| formula | symmetry | method | result |
|---|---|---|---|
| MgLiNaF₄ | Imma, orthorhombic | r2SCAN | unit-cell volume 328.2 Å³; number of atoms in the cell 28 |
| ScN | P-6m2, hexagonal | PBEsol | unit-cell volume 22.88 Å³; number of atoms in the cell 2 |
| In₃NPAs | P3m1, trigonal | revPBE | unit-cell volume (6 atoms) 148.9 Å³; volume per atom 24.81 Å³ |
| Cu3As2 | Cmcm | r²SCAN+rVV10 | unit-cell volume 306.0 Å³; number of atoms in the cell 20 |
| Zn8Ta7O24(AsO4) | Cm | r²SCANh | unit-cell volume (Z = 2) 1162 Å³ |
| IrCaNaH₆ | P4₂/mmc, tetragonal | MACE-MPA-0 (machine-learned potential) | unit-cell volume (Z = 2) 190.1 Å³ |
| CdSiO₃ | R-3c, rhombohedral | rSCAN | unit-cell volume (hexagonal axes) 275.6 Å³; number of formula units Z 6; volume per atom 9.187 Å³ |
| NiScRhO5 | P3c1 | r²SCAN+U | unit-cell volume (Z = 6) 504.0 Å³ |
| Al₂In₄P₃Sb₃ | Cm, monoclinic | PBEsol | unit-cell volume (24 atoms) 670.9 Å³; volume per atom 27.96 Å³ |
| VTiCSi | P-3m1, trigonal | r2SCAN | unit-cell volume 96.03 Å³; number of formula units Z 2 |
| Sn₇Co₂La₃ | Cmmm, orthorhombic | SevenNet-l3i5 (machine-learned potential) | unit-cell volume (24 atoms) 600.0 Å³ |
| MoAsF | R3m, rhombohedral | rVV10 | unit-cell volume (hexagonal axes, 9 atoms) 150.9 Å³ |
| tetragonal perovskite RuSrO₃ | I4/mcm, tetragonal | r2SCAN | unit-cell volume (20 atoms) 242.6 Å³ |
| Zr₂LaNaO₆ | I-42m, tetragonal | SevenNet-l3i5 (machine-learned potential) | unit-cell volume (20 atoms) 279.7 Å³ |
| chalcopyrite MgSiSb₂ | - | PET-OMat-S (machine-learned potential) | unit-cell volume 495.8 Å³; number of formula units Z 4 |
| Na₂Y₂CuB₃O₉ | Ima2, orthorhombic | r2SCAN | unit-cell volume (Z = 4) 760.9 Å³ |
| WCuNO₆ | P1, triclinic | r²SCAN+rVV10 | unit-cell volume (Z = 2) 206.6 Å³ |
| AlAgY | C2/m, monoclinic | r2SCAN | unit-cell volume 258.2 Å³; number of atoms in the cell 12 |
| PdV₂Si₂ | P4/mbm, tetragonal | PBEsol | unit-cell volume 132.6 Å³; number of atoms in the cell 10 |
| zinc blende AlAs | - | r2SCAN | unit-cell volume 182.9 Å³; number of formula units Z 4 |
| TaHfVC₃ | Imm2, orthorhombic | PBEsol | unit-cell volume 128.1 Å³; number of atoms in the cell 12 |
| B20 CoSi | - | LDA | unit-cell volume (Z = 4) 82.86 Å³ |
| orthorhombic NiGe | Pnma | PBEsol | unit-cell volume 104.9 Å³; number of atoms in the cell 8; volume per atom 13.12 Å³ |
| PVO₄ | Cmcm, orthorhombic | PBEsol | unit-cell volume 243.9 Å³; number of formula units Z 4 |